Calculated properties

monoclinic manganese metagermanate by r2SCAN+U (on a learned potential's structures, which DFT didn't relax again where its forces were small, with any size correction from that potential's own relaxations) → Em (Cu_i, lowest-barrier path) 0.916 eV